Task: estimate the r2SCAN with HSE06 band edges result for spinel Y2MgS4 (space group Fd-3m).
Answer: p-type pinning level above the valence band edge 0.76 eV and n-type Fermi-level limit below the conduction band edge -0.68 eV

Q: What does r2SCAN+rVV10 with HSE06 band edges give for TiGeTe6 (space group C2/m, no. 12)?
A: The p-type pinning level above the valence band edge is -0.23 eV and the n-type Fermi-level limit below the conduction band edge is -0.06 eV.